First-principles data

Crystal	Symmetry	Functional	Remark	Result
Ca₂RuPdZn	Imm2	DFT-PBEsol	-	unit cell volume 201.4 Å³; number of atoms in the cell 10; volume per atom 20.14 Å³
Li2Al2Ta2O9	P-3c1	DFT-r2SCAN	-	unit cell volume (30 atoms) 291.6 Å³
IrB₂	Pmmn	MACE-MPA-0 (machine-learned potential)	doubtful: it relaxed to a cell whose proportions differ from the given one's by over 8%	unit cell volume (Z = 2) 56.42 Å³; volume per atom 9.403 Å³
ordered Ta₀.₅Nb₀.₅C	P-3m1	DFT-PBEsol	-	unit cell volume 89.91 Å³; number of atoms in the cell 8